First-principles data

compound & symmetry & system & method & remark & result \\
\hline
Na3HPo & Pm-3m & - & r2SCAN & - & avg. Bader vol. (Na) 10.2 Å³; avg. Bader vol. (H) 17.6 Å³; avg. Bader vol. (Po) 63.0 Å³ \\
Y5Pd4Ag & P4/mmm, #123 & - & r2SCAN & metallic, and in good metals electrons carry most of the heat & ratio of bulk to shear moduli (K/G) 2.90; longitudinal sound velocity 4.22 km/s; vt 2.05 km/s; vm 2.31 km/s; Debye temperature TD 246 K; theoretical minimum κL 0.59 W m⁻¹ K⁻¹ \\
BT2 & Pnma, #62 & - & r2SCAN shifted to the HSE06 gap & - & refractive index in the long-wavelength limit 2.04; clamped-ion dielectric permittivity ε(∞) 4.17; n(589 nm) 2.09; optical anisotropy Δn in the long-wavelength limit 0.103; birefringence at 589 nm 0.106; Abbe value 30 \\
CdZnTe2(112) [zincblende (110)]/AlSb(110) interface & - & - & HSE06 & not checked against measurements & valence-band edge of the film above that of the substrate -0.43 eV; conduction-band edge of the film above that of the substrate -0.45 eV \\
Ca2Rh3Al9 & Cmcm, #63 & - & r2SCAN & - & average interband contribution to Im(ε) in the 800–2500 nm range 31 \\
Ca2YZn9 & R-3m & - & r2SCAN & - & Y 4d orbital occupancy per atom 2.8; normalized first moment of the occupied Y 4d projected density of states about EF -2.06 eV; Zn 3d orbital occupancy per atom 10; normalized first moment of the occupied Zn 3d projected density of states about EF -7.52 eV \\
Bi3ScO6 & R-3, #148 & start: r²SCAN & G0W0@r2SCAN & - & minimum direct gap from r²SCAN-based G₀W₀ 3.26 eV; energy of the minimum direct gap above Eg in r²SCAN-based G₀W₀ 0.06 eV \\
HfTiMn4 & R3m, #160 & double counting: fixed, bands: r2scan, kelvin: 600 & r2SCAN+DMFT at 600 K with a fixed double counting & - & relative DMFT spectral weight of the magnetic ions at the poorer gap edge (taken as 0 for no gap or a gap set by a wide band) 0.00 % \\